Computed values

We ran HSE06 on Ca6SiN2Se (R32) and found that its unit cell volume (hexagonal axes, 30 atoms) is 649.8 Å³.
We ran r2SCAN on hexagonal Pb1 Te1 (P6_3/mmc, #194) and found that its volume of the conventional unit cell (Z = 2) is 141.7 Å³.